AlGaSb2 (Cm, #8)
functional: PET-OMAD-S (machine-learned potential)
unit cell volume: 182.8 Å³
number of formula units Z: 2
volume per atom: 22.84 Å³

La4NiPd2Pt (Pmm2, #25)
functional: PBEsol
unit cell volume (Z = 1): 190.6 Å³

perovskite yttrium orthoscandate
functional: r2SCAN
unit cell volume: 245.0 Å³
number of atoms in the cell: 20
volume per atom: 12.25 Å³

Fe3Ni4V (I4/mmm, #139)
functional: r²SCAN+rVV10
unit cell volume: 179.0 Å³
number of atoms in the cell: 16

KP3Sn3 (P3m1, #156)
functional: r²SCAN+rVV10
unit cell volume: 183.9 Å³
number of formula units Z: 1
volume per atom: 26.27 Å³

Br5Cs4Rb (R-3m, #166)
functional: r²SCAN+rVV10
unit cell volume (hexagonal axes): 1134 Å³
number of atoms in the cell: 30

NSb2Ti6 (P-3m1, #164)
functional: PBEsol
unit cell volume (9 atoms): 140.0 Å³

Nd3Te4 (I-43d, #220)
functional: LAK
unit cell volume: 921.5 Å³
number of atoms in the cell: 28
volume per atom: 32.91 Å³

F2SeV (P1, #1)
functional: r²SCAN+U+rVV10
unit cell volume: 1243 Å³
number of atoms in the cell: 76

Hg2STe4Zn3 (R3m, #160)
functional: r²SCAN+rVV10
unit cell volume (hexagonal axes): 864.1 Å³
number of formula units Z: 3

Au2Al3Sn (R-3m)
functional: r2SCAN
unit cell volume (hexagonal axes): 716.0 Å³
number of atoms in the cell: 36

CSnTi2 MAX phase
functional: PET-OMat-S (machine-learned potential)
unit cell volume: 120.5 Å³
number of atoms in the cell: 8

Ga2S3 (digallium trisulfide) (R-3c, #167)
functional: MACE-MPA-0 (machine-learned potential)
unit cell volume (hexagonal axes, 30 atoms): 565.3 Å³
volume per atom: 18.84 Å³

ScNi2Si2 (I4/mmm)
functional: r2SCAN
unit cell volume (Z = 2): 137.0 Å³

MoS2Te2W (P3m1, #156)
functional: rev-vdW-DF2
unit cell volume: 127.1 Å³
number of formula units Z: 1
volume per atom: 21.18 Å³

RhI3 (rhodium triiodide) (C2/m, #12)
functional: r²SCAN+D4
unit cell volume (Z = 4): 529.9 Å³